First-principles data

Al3GaN4 (Cm) by r²SCAN (remark: signs depend on the cell's orientation) → Pockels coefficient (r51) 0.99 pm/V, Pockels coefficient (r11) 0.94 pm/V, Pockels coefficient (r13) 0.87 pm/V, Pockels coefficient (r21) -0.65 pm/V, Pockels coefficient (r33) -0.45 pm/V, Pockels coefficient (r62) -0.43 pm/V
Ca4Al2(CO3)(OH)12·5H2O (P1) by r2SCAN and r2SCAN+rVV10 (remark: signs depend on the cell's orientation) → Pockels coefficient (r53) 0.43 pm/V, Pockels coefficient (r11) -0.32 pm/V, Pockels coefficient (r61) -0.30 pm/V, Pockels coefficient (r12) -0.27 pm/V, Pockels coefficient (r52) -0.26 pm/V, Pockels coefficient (r22) -0.22 pm/V
CuSrPS4 (I-4) by r2SCAN and r2SCAN+rVV10 (remark: signs depend on the cell's orientation) → Pockels coefficient (r51) 8.30 pm/V, Pockels coefficient (r13) 6.43 pm/V, Pockels coefficient (r41) 6.02 pm/V, Pockels coefficient (r63) 2.37 pm/V
Al2InF9 (P321) by r²SCAN (remark: signs depend on the cell's orientation) → Pockels coefficient (r41) -0.48 pm/V, Pockels coefficient (r11) -0.20 pm/V